r2SCAN with HSE06 band edges run on calcium metagermanate wollastonite (P-1), Ge_i center (remark: further charges may be stable) finished: transition level above valence band (+4/+2) = 1.44 eV, transition level below conduction band (+4/+2) = 3.98 eV, transition level above valence band (+2/0) = 3.84 eV, transition level below conduction band (+2/0) = 1.58 eV